Simulation summary

With r2SCAN meta-GGA, we obtain for gadolinium iron silicide (GdFe2Si2) [I4/mmm] a V_zz(Gd) of -2.81 ×10²¹ V/m², a η_Q(Gd) of 0.00, a Gd quadrupolar coupling magnitude of 86.4 MHz, a highest ν_NQR(Gd) of 43.2 MHz, a V_zz(Fe) of -1.61 ×10²¹ V/m² and a η_Q(Fe) of 0.00.
With r²SCAN+rVV10, we obtain for fergusonite GdNbO4(110) on orthorhombic P(010) a work of separation W_sep of 0.539 J m-2, a shortest interatomic distance across the interface of 2.69 Å and an interfacial dipole of -0.229 eV.
Calculations on fluorite-type BaF2 (+0.8% equibiaxial strain in (110)) with r2SCAN meta-GGA yield a lowest zone-center optical phonon frequency (negative if imaginary) of 179.2 cm⁻¹, an orientation-averaged phonon thermal conductivity at 300 K of 7.061 W/m-K and an isotopically pure lattice thermal conductivity κ_pure at 300 K, averaged over x, y and z of 7.080 W/m-K. In experiments on unstrained BaF2 (Fm-3m), the thermal conductivity is 11.7 W/(m K).
With r²SCAN shifted to the HSE06 gap + spin-orbit coupling, we obtain for PbK2P4O12 [I-4] a photon energy at which the direct absorption coefficient reaches 1 μm⁻¹ of 5.65 eV, a calculated excess of the optical onset over the energy gap of 0.03 eV, a photon energy at which the direct absorption coefficient reaches 10 μm⁻¹ of 5.86 eV, an α_dir(589 nm) of 0.00 per μm and an ideal solar cell efficiency for a 0.5 μm thick absorber with direct absorption only of 0.0 %.
Calculations on the (001) facet of yttrium silver telluride (YAgTe2) [P-421m] with r²SCAN+rVV10 yield an E_vac − E_VBM of 5.34 eV.
Calculations on PaSBr3 [C2/m] with r²SCAN+rVV10 yield an average electron effective mass of 24.00 mₑ.
Calculations on Ga2InBAs4 [Pmm2] with MACE-MPA-0 (machine-learned potential) yield a formation energy per atom of -0.08 eV atom⁻¹.
With r2SCAN meta-GGA, we obtain for ZnB4P4 [R3m] a net spin moment of 0.00 μ_B/atom.
Calculations on a C15 Ir2La(100) slab (terminated by a half-occupied layer of Ir, with La beneath) with r2SCAN meta-GGA yield an electron work function of 3.47 eV.
With r2SCAN meta-GGA, we obtain for Ni2ZnGa [P4/mmm] a worst-axis ρ_0λ of 7.70 ×10⁻¹⁶ Ω m².
With r²SCAN+rVV10, we obtain for La6As5S [C2/m] (remark: metallic, and in good metals electrons carry most of the heat) a bulk-to-shear modulus ratio of 1.65, a compressional wave velocity of 4.74 km/s, a transverse acoustic velocity of 2.75 km/s, an average sound speed v_avg of 3.05 km/s, a Debye temperature of 296 K and a lower limit of lattice thermal conductivity of 0.61 W/m-K.
With MS-PBEl, we obtain for ordered Mg0.25Cd0.5Hg0.25S [Pm] (+1.2% [001] uniaxial strain) a volume of 25.5 Å³ per atom.